Ag3BO3 (space group R-3c, #167) / r2SCAN + SOC (remark: The undoped crystal's own electrons and holes change the coefficient by 10 μV/K or more up to 10¹⁸ per cm³ at 900 K, and the second set's often at heavier doping and lower temperature too. Those values hang on the gap, and on giving electrons and holes the same relaxation time. r2SCAN usually makes a gap too narrow. HSE06 gives these bands a gap of 2.20 eV) / thermoelectric power of the undoped crystal at 900 K with density-of-states scattering -652 μV/K
MnB4O7 (space group Cmcm, #63), double counting: following, bands: pbesol, kelvin: 600 / PBEsol+DMFT at 600 K / magnetic-ion share of the DMFT DOS at the gap edge where that share is smaller (0 if gapless or if a wide band sets the gap) 67 %